First-principles data

Crystal & Space group & System & Method & Remark & Cleavage energy E$_{cl}$ [J m⁻²] \\
\hline
Cu$_{2}$ZrS$_{3}$ & No. 11 & two-dimensional structure, 2L & rVV10 & doubtful: the cells may differ in a second way, such as a distortion that only some of them made, so their differences needn't come from the stated change & 0.40 \\
SbS2 & C2/m & sheet, 4 layers & rVV10 & - & 0.60 \\
SnGeS2Se2 & P21/m & sheet, 3 layers & rVV10 & - & 0.40 \\
ordered SnS$_{1.5}$Se$_{0.5}$ & No. 2 & two-dimensional structure, 1 ML & rVV10 & - & 0.32 \\
ZnPS$_{3}$ & No. 148 & two-dimensional structure, 4L & r2SCAN+D3(BJ) & - & 0.32 \\
gallium monochloride & No. 12 & two-dimensional structure, 2L & rVV10 & - & 0.27 \\
Ge$_{2}$O$_{3}$ & No. 148 & two-dimensional structure, 2L & rev-vdW-DF2 & - & 0.20 \\
AlSCl & P3m1 & sheet, 1 layer & vdW-DF-C09 & - & 0.37 \\
AsP & No. 166 & two-dimensional structure, 1 ML & rVV10 & - & 0.38 \\
Ga2TeS & P-3m1 & sheet, 2 layers & CHGNet 0.3.0+D3(BJ) (machine-learned potential) & - & 0.42 \\
ordered Zr$_{0.75}$Ti$_{0.25}$S$_{2}$ & No. 166 & two-dimensional structure, 1 ML & rVV10 & - & 0.34 \\
At2Br & C2 & sheet, 2 layers & DFT (LDA) & - & 0.16 \\